Compound, Space group, System, Theory, Remark, net spin moment [μB/atom]
Na₄Bi₃VSe₈, #166, -, r2SCAN+rVV10, -, 0.12
PdAg2, C2/m, -, r2SCAN+rVV10, -, 0.00
full-Heusler Ni₂VSn, -, -, optB86b-vdW, in its own antiferromagnetic order, 0.00
V₄Zn₂CN, #164, -, r²SCAN, -, 0.00
MnF₂, #29, -, r2SCAN+U, -, 0.00
Sr₃Nd₄O₉, #9, -, r2SCAN+rVV10, 4f moments left out, 0.00
GaVS₂, #187, -, r²SCAN, -, 0.00
Rb₅Mn₂O₈(O₂)₂, #2, -, r²SCAN, -, 0.16
CaAl2Si2-type BaMg₂As₂, -, -, HSE06, -, 0.00
IrCoPtAl, #99, "(110) slab, 3.9 Å slab", LDA, -, 0.53
Nb₅Ga₂Sn, #69, -, r²SCAN, -, 0.00
Cs₂EuV₄O₁₂, #123, -, r²SCAN, -, 0.37
CaRh₂B₂C, #139, -, r²SCAN, -, 0.00
CuHg(SeO₃)₂, #14, -, HSEsol, in its own antiferromagnetic order, 0.00
C₁₀H₈Cl₂N₂OSV, #2, -, r2SCAN+rVV10, -, 0.00
Ti5Cr3C2N2, C2, on the lattice of Ti5Mo3C2N2, PBEsol, -, 0.08